First-principles data

With r²SCAN + SOC, we obtain for MgCuP (#62) a valence spin splitting of 0.00 meV, a valence spin splitting coefficient α of 0.00 eV Å, a conduction spin splitting of 0.00 meV and a conduction spin splitting coefficient α of 0.00 eV Å.

With r²SCAN + SOC, we obtain for NaAgS5 (#13) a valence spin splitting of 0.00 meV, a valence spin splitting coefficient α of 0.00 eV Å, a conduction spin splitting of 0.00 meV and a conduction spin splitting coefficient α of 0.00 eV Å.

Calculations on calcium vanadate fluorapatite (Ca5V3O12F) with r²SCAN + SOC yield a valence spin splitting of 0.00 meV, a valence spin splitting coefficient α of 0.00 eV Å, a conduction spin splitting of 0.00 meV and a conduction spin splitting coefficient α of 0.00 eV Å.

With r²SCAN + SOC, we obtain for barium trifluoromethanesulfonate (#15) a valence spin splitting of 0.00 meV, a valence spin splitting coefficient α of 0.00 eV Å, a conduction spin splitting of 0.00 meV and a conduction spin splitting coefficient α of 0.00 eV Å.

Calculations on K3UO2F5 (#88) with r²SCAN + SOC yield a valence spin splitting of 0.00 meV, a valence spin splitting coefficient α of 0.00 eV Å, a conduction spin splitting of 0.00 meV and a conduction spin splitting coefficient α of 0.00 eV Å.

With r²SCAN + SOC, we obtain for Mo3S7Cl4 (P21/c) a valence spin splitting of 0.00 meV, a valence spin splitting coefficient α of 0.00 eV Å, a conduction spin splitting of 0.00 meV and a conduction spin splitting coefficient α of 0.00 eV Å.

Calculations on Zn2GaSbO6 (#146) with r²SCAN + SOC yield a valence spin splitting of 7 meV, a valence spin splitting coefficient α of 0.07 eV Å and a conduction spin splitting of 0.00 meV.

With r²SCAN + SOC, we obtain for C7H6ClNO5 (P-1) a valence spin splitting of 0.00 meV, a valence spin splitting coefficient α of 0.00 eV Å, a conduction spin splitting of 0.00 meV and a conduction spin splitting coefficient α of 0.00 eV Å.

With r²SCAN + SOC, we obtain for Cs6CdCl8 (#225) a valence spin splitting of 0.00 meV, a valence spin splitting coefficient α of 0.00 eV Å, a conduction spin splitting of 0.00 meV and a conduction spin splitting coefficient α of 0.00 eV Å.

With r²SCAN + SOC, we obtain for Rb2KAuO2 (#58) a valence spin splitting of 0.00 meV, a valence spin splitting coefficient α of 0.00 eV Å, a conduction spin splitting of 0.00 meV and a conduction spin splitting coefficient α of 0.00 eV Å.

With r²SCAN + SOC, we obtain for CsCd(NO2)3 (R3) a valence spin splitting of 4 meV, a valence spin splitting coefficient α of 0.14 eV Å and a conduction spin splitting of 3 meV.

Calculations on lithium tetrahydridoberyllate (#14) with r²SCAN + SOC yield a valence spin splitting of 0.00 meV, a valence spin splitting coefficient α of 0.00 eV Å, a conduction spin splitting of 0.00 meV and a conduction spin splitting coefficient α of 0.00 eV Å.